Simulation summary

Q: What does r2SCAN + spin-orbit coupling give for CrSnMoO6 in P42nm?
A: The spin-only magnetisation is 0.47 T.

Q: What does r2SCAN + spin-orbit coupling give for Cs2TlVF6 in R-3m?
A: The spin-only magnetisation is 0.12 T.

Task: estimate the r2SCAN + spin-orbit coupling result for Mn3Ni4Al in I4/mmm.
Answer: spin-only magnetisation 1.69 T

Q: What does r2SCAN + spin-orbit coupling give for K2CuCl2F2 in Cmce?
A: The spin-only magnetisation is 0.08 T.

Q: What does r2SCAN + spin-orbit coupling give for ZrFe5Ga7 in Imm2?
A: The spin-only magnetisation is 0.72 T.

Q: What does r2SCAN + spin-orbit coupling give for Zr3Co7Cu2 in R-3m?
A: The spin-only magnetisation is 0.46 T.

Q: What does r2SCAN + spin-orbit coupling give for Fe3AuAl4 in P4/mmm?
A: The spin-only magnetisation is 0.21 T.